Simulation summary

When rock-salt CaS (-1.2% uniaxial deformation along [001]) is calculated with PBE+D3(BJ), the hole effective mass (harmonic mean over directions) is 0.486 m_0, the strain energy is 1.460 meV per atom and the σ_uniaxial (tensile > 0) is -1.785 GPa.
We ran PBE+D3(BJ) on MgCd3Zn2O6 (Cm) and found that its hole effective mass (harmonic mean over directions) is 0.301 m_0.
We ran DFT-PBE on WMoS2Se2 (P-6m2) (-0.5% uniaxial deformation along [1-100]) and found that its hole effective mass (harmonic mean over directions) is 0.760 m_0.
When K2PtC2 (P-3m1) (+3% uniaxial deformation along [11-20]) is calculated with PW91+SOC (remark: doubtful), the hole effective mass (harmonic mean over directions) is 0.472 m_0.
When hexagonal Li3P (-1% (11-20) biaxial strain) is calculated with DFT-PBEsol, the hole effective mass (harmonic mean over directions) is 0.634 m_0, the shear modulus (VRH average) is 37.25 GPa, the Hill Young's modulus EH is 87.17 GPa, the strain energy is 1.154 meV per atom and the mean in-plane normal stress in the tension-positive convention is -1.116 GPa.
When InAlN2 (R-3m) is calculated with SCAN (remark: doubtful), the hole effective mass (harmonic mean over directions) is 0.687 m_0.
When NaNCO (R3m) (-1% (0001) biaxial strain) is calculated with GLLB-SC, the hole effective mass (harmonic mean over directions) is 2.195 m_0.
We ran WC on β-SiC (+2.4% uniaxial deformation along [110]) and found that its hole effective mass (harmonic mean over directions) is 0.489 m_0. Experiment gives unstrained SiC (3C, F-43m) a hole mass of 0.45 m_e.